Simulation summary

La2MgSiO6 (R-3, rhombohedral), at 300 K
functional: r²SCAN
cubic forces at classical thermal displacements percent of harmonic: 11
four phonon percent of heat carrying phonons scattering: 11
tunnelling percent of conductivity: 8

ε-FeSi-type NiSi, at 300 K
functional: r²SCAN
cubic forces at classical thermal displacements percent of harmonic: 20
four phonon percent of heat carrying phonons scattering: 6
tunnelling percent of conductivity: 7

In2Te2S (Imm2, orthorhombic), at 600 K
functional: r2SCAN+rVV10
cubic forces at classical thermal displacements percent of harmonic: 28
four phonon percent of heat carrying phonons scattering: 32
tunnelling percent of conductivity: 6

BaErCuSe3 (Cmcm, orthorhombic), at 300 K
functional: r2SCAN+rVV10
cubic forces at classical thermal displacements percent of harmonic: 20
four phonon percent of heat carrying phonons scattering: 9
tunnelling percent of conductivity: 5